La6RuIr2Pd in R3, recoil-free γ-ray resonance absorption by ruthenium-99
functional: r2SCAN
Ru Mössbauer shift δ (w.r.t. Ru metal): 0.22 mm/s
nuclear quadrupole coupling constant of ruthenium: -0.39 mm/s
principal component of the electric field gradient at the ruthenium site: -5.02 ×10²¹ V/m²
quadrupole asymmetry parameter for ruthenium: 0.00